According to mBEEF, HfNi2P2 [P-3m1] has a unit cell volume (5 atoms) of 69.47 Å³.
According to GGA-PBEsol, ordered Hf₀.₂₅Ti₀.₇₅O₂ [Cmmm] has a unit cell volume of 260.2 Å³, a number of atoms in the cell of 24 and a volume per atom of 10.84 Å³.
At the r²SCAN level, PdSSe [P2₁/c] shows a unit cell volume (12 atoms) of 260.2 Å³ and a volume per atom of 21.68 Å³.
According to GGA-PBE, HfZr3O8 [P1] has a unit-cell volume of 143.3 Å³ and a number of formula units Z of 1.
At the rev-vdW-DF2 level, hexagonal graphite (carbon) shows a unit cell volume (4 atoms) of 34.80 Å³.
According to r2SCAN+rVV10, CuPdCl6 [C2/m] has a unit cell volume of 343.5 Å³ and a number of atoms in the cell of 16.
According to r²SCAN, zinc orthosilicate [Imma] has a unit cell volume of 335.4 Å³ and a number of atoms in the cell of 28.
According to r2SCAN0, C49 zirconium disilicide has a conventional cell volume of 198.0 Å³, a number of formula units Z of 4 and a volume per atom of 16.50 Å³.